According to DFT-r2SCAN, the Nb2Se/SiGe(110) contact has an interface energy of 0.77 J/m².